Simulation summary

Compound	Space group	Functional	Remark	Piezoelectric constant d11 [pC/N]	Piezoelectric constant d12 [pC/N]	Piezoelectric constant d13 [pC/N]	Piezoelectric constant d15 [pC/N]	Piezoelectric constant d24 [pC/N]	Piezoelectric constant d26 [pC/N]
CdMgSe2	#8	r²SCAN+rVV10 and r²SCAN	signs depend on the cell's orientation	-5.2	2.5	2.7	-4.5	8.6	4.4